Simulation summary

Calculations on In₃NPAs in Imm2 with GGA-PBE yield a cell volume V (Z = 2) of 284.5 Å³ and a volume per atom of 23.71 Å³.

With GGA-PBEsol, we obtain for ordered Ta₀.₅Nb₀.₅P in Pmm2 a cell volume V (8 atoms) of 124.1 Å³ and a volume per atom of 15.52 Å³.

With GGA-PBEsol, we obtain for ordered CdTe₀.₇₅S₀.₂₅ in Pm3̄m a cell volume V (8 atoms) of 203.3 Å³ and a volume per atom of 25.42 Å³.

Calculations on La₅AgS₈ in F4̄3m with DFT-LDA yield a cell volume V of 1601 Å³, a number of atoms in the cell of 56 and a volume per atom of 28.59 Å³.